Calculated properties

Q: What does r2SCAN with HSE06 band edges give for a N-on-Al antisite defect (N_Al) in Al2(CN2)3 (space group R-3c)?
A: The unpaired electrons (charge +1) is 1, the unpaired electrons (charge 0) is 0.00, the unpaired electrons (charge -1) is 1 and the unpaired electrons (charge -2) is 0.00.

Task: estimate the r2SCAN with HSE06 band edges result for a B vacancy (V_B) in high-temperature yttrium borohydride.
Answer: unpaired electrons (charge +1) 0.00, unpaired electrons (charge 0) 1 and unpaired electrons (charge -1) 0.00

Q: What does r2SCAN with HSE06 band edges give for N at the O position (N_O) in LiVO2(TeO3) (space group P212121) (site at 0.18 0.68 0.08, multiplicity 4, Wyckoff letter a)?
A: The unpaired electrons (charge +3) is 2, the unpaired electrons (charge +2) is 1, the unpaired electrons (charge +1) is 0.00 and the unpaired electrons (charge -1) is 0.00.

Task: estimate the r2SCAN with HSE06 band edges result for Mn on Ge's site in In2GeS4 (space group Pnma).
Answer: unpaired electrons (charge 0) 5